Calculated properties

| Compound | Symmetry | Theory | Remark | K/G | Longitudinal sound velocity [km s⁻¹] | Transverse sound velocity [km s⁻¹] | Average speed of sound [km s⁻¹] | Debye characteristic temperature [K] | Minimum lattice contribution to the thermal conductivity [W m⁻¹ K⁻¹] |
|---|---|---|---|---|---|---|---|---|---|
| RbRhSe2 (rubidium rhodium selenide) | R-3m | r2SCAN | - | 1.84 | 4.11 | 2.30 | 2.56 | 264 | 0.58 |
| C3H9AsN6O4 | P-1 | r2SCAN+rVV10 | - | 2.59 | 4.16 | 2.10 | 2.35 | 332 | 1.0 |
| scheelite-type samarium vanadate | - | r2SCAN | - | 2.48 | 6.29 | 3.22 | 3.61 | 464 | 1.3 |
| chalcopyrite lithium indium telluride | - | r2SCAN+rVV10 | - | 2.41 | 3.00 | 1.55 | 1.74 | 162 | 0.33 |
| Zr-Bi compound Zr7Bi | Fm-3m | r2SCAN | metallic, and in good metals electrons carry most of the heat | 2.67 | 4.34 | 2.17 | 2.43 | 254 | 0.59 |
| C4H16B2N2 | P-1 | r2SCAN+rVV10 | - | 1.46 | 4.24 | 2.54 | 2.81 | 426 | 1.3 |
| Rb2Ca3Br8 (rubidium calcium bromide) | C2/m | r2SCAN+rVV10 | - | 3.72 | 2.60 | 1.16 | 1.31 | 116 | 0.24 |
| Sr2Bi2O5 (strontium bismuth oxide) | Pnma | r2SCAN | - | 1.76 | 3.66 | 2.08 | 2.31 | 258 | 0.61 |
| Nb5As3 (niobium arsenide) | Pnma | r2SCAN | metallic, and in good metals electrons carry most of the heat | 2.06 | 6.06 | 3.29 | 3.67 | 424 | 1.1 |
| InAlRuO6 (indium aluminum ruthenium oxide) | P-31c | r2SCAN | metallic, and in good metals electrons carry most of the heat | 2.17 | 7.13 | 3.81 | 4.26 | 573 | 1.7 |
| CaMgTi2O6 (calcium magnesium titanium oxide) | C2/c | r2SCAN | - | 2.37 | 6.06 | 3.15 | 3.52 | 452 | 1.3 |
| calcium indium sulfide (CaIn2S4) | Cccm | r2SCAN | - | 2.01 | 4.17 | 2.28 | 2.54 | 260 | 0.58 |
| DyWO4Br | P-1 | r2SCAN | - | 2.15 | 3.66 | 1.96 | 2.19 | 249 | 0.62 |
| Au-Ga-Bi compound Au3GaBi2 | Imm2 | r2SCAN | metallic, and in good metals electrons carry most of the heat | 5.43 | 2.76 | 1.06 | 1.21 | 127 | 0.34 |
| Zr-V-Zn compound ZrVZn4 | F-43m | r2SCAN | metallic, and in good metals electrons carry most of the heat | 1.65 | 5.35 | 3.10 | 3.44 | 412 | 1.0 |
| C7H8ClCuN3O2 | P-1 | r2SCAN+rVV10 | - | 2.41 | 3.92 | 2.03 | 2.27 | 318 | 0.98 |
| Pd6GeAs2 | P-62m | r2SCAN | metallic, and in good metals electrons carry most of the heat | 4.98 | 4.43 | 1.76 | 2.00 | 239 | 0.72 |
| HfTiPd4Zn2 | P4/mmm | r2SCAN | metallic, and in good metals electrons carry most of the heat | 4.78 | 4.48 | 1.81 | 2.05 | 246 | 0.73 |
| Ba-In-Sn compound Ba4In3Sn | Pmm2 | r2SCAN | metallic, and in good metals electrons carry most of the heat | 1.77 | 2.95 | 1.67 | 1.86 | 160 | 0.29 |
| Na5TaO5 (sodium tantalum oxide) | C2/c | r2SCAN | - | 1.93 | 5.05 | 2.79 | 3.11 | 385 | 1.0 |
| BiMgRuO6 | P-31c | r2SCAN | - | 1.99 | 5.51 | 3.02 | 3.37 | 439 | 1.2 |
| BaCu4P10 (barium copper phosphide) | R3m | r2SCAN | - | 1.75 | 5.99 | 3.41 | 3.79 | 423 | 1.0 |
| Sc-Cu-Al compound Sc2Cu6Al5 | Pm-3 | r2SCAN | metallic, and in good metals electrons carry most of the heat | 1.47 | 6.60 | 3.94 | 4.36 | 535 | 1.4 |
| Pd2PtAs (palladium platinum arsenide) | Cmcm | r2SCAN | metallic, and in good metals electrons carry most of the heat | 6.47 | 4.04 | 1.45 | 1.64 | 196 | 0.62 |
| MgCo6As4 (magnesium cobalt arsenide) | P-6m2 | r2SCAN | metallic, and in good metals electrons carry most of the heat | 2.09 | 5.64 | 3.05 | 3.41 | 433 | 1.2 |
| Sr2MnNbO6 | I4/m | r2SCAN+U | - | 1.97 | 6.87 | 3.78 | 4.22 | 541 | 1.5 |
| Rh2SnTe (rhodium tin telluride) | P21/c | r2SCAN | metallic, and in good metals electrons carry most of the heat | 2.60 | 4.47 | 2.26 | 2.53 | 283 | 0.71 |
| ordered AgSn0.5Ge0.5S2 | Pmn21 | r2SCAN | - | 3.09 | 3.63 | 1.73 | 1.94 | 202 | 0.48 |
| Ca-La-Ir-Al compound CaLaIr2Al | Imm2 | r2SCAN | metallic, and in good metals electrons carry most of the heat | 2.56 | 4.10 | 2.08 | 2.33 | 250 | 0.60 |
| MgZrSe3 (magnesium zirconium selenide) | P21/m | r2SCAN+rVV10 | - | 1.86 | 4.16 | 2.33 | 2.59 | 268 | 0.59 |
| La9Ru4In5 | I4/mmm | r2SCAN | metallic, and in good metals electrons carry most of the heat | 2.41 | 3.36 | 1.74 | 1.95 | 192 | 0.42 |
| CsRbSe5 (cesium rubidium selenide) | Cm | r2SCAN+rVV10 | - | 1.94 | 2.71 | 1.50 | 1.67 | 156 | 0.31 |